Calculated properties

r2SCAN+rVV10, harmonic run on K6NaAuSe3 [P6_3mc], element: K finished: ω_upper/ω_lower of the lowest phonon gap (r2SCAN, 1 if none) = 1.21, ZPVE (r²SCAN) = 19.1 meV atom⁻¹, entropy of lattice vibrations at 298 K at the r2SCAN level = 507 J/(mol K), mean vibration frequency of potassium atoms with the r²SCAN meta-GGA = 104 cm-1, vdW-corrected r2SCAN mean force constant ⟨k⟩ of K atoms = 29 N/m, one-dimensional root-mean-square displacement of potassium at 0 K from r2SCAN = 0.0699 Å
PET-OMAD-S (machine-learned potential) run on wurtzite copper iodide (CuI) [P6_3mc] finished: entropy at 298.15 K = 89.54 J/(mol K) [measured: CuI (F-43m): standard entropy = 96.4 J/(mol K) (298.15 K)]
PBEsol, quasi-harmonic to first order, at constant pressure run on Hf2MoB2 [P4/mbm] finished: molar heat capacity Cp at 300 K using the PBEsol functional = 104.5 J/(mol K)
r2SCAN+rVV10, harmonic, at constant volume run on ZnAl2GeN4 [I-4], element: Ge finished: isochoric heat capacity at 298 K from r2SCAN harmonic lattice dynamics = 128.8 J/(mol K)